Formula	Symmetry	Theory	Remark	Result
orthorhombic WAlSe₄	No. 65	HSE06	doubtful: it includes the strain energy of another functional's geometry	formation energy -0.31 eV/atom
orthorhombic CdSnSbP	No. 24	r2SCAN + spin-orbit coupling	The undoped crystal's own electrons and holes change the coefficient by 10 μV/K or more up to 10¹⁸ per cm³ at 300 K, up to 10¹⁹ at 600 K and up to 10²⁰ at 900 K, and the second set's often at heavier doping and lower temperature too. Those values, of which some even have their sign reversed, hang on the gap, and on giving electrons and holes the same relaxation time. r2SCAN usually makes a gap too narrow. HSE06 gives these bands a gap of 0.28 eV	undoped carriers of each sign (300 K) 3.2e+17 per cm³; undoped carriers of each sign (600 K) 1.9e+18 per cm³; undoped carriers of each sign (900 K) 6.3e+18 per cm³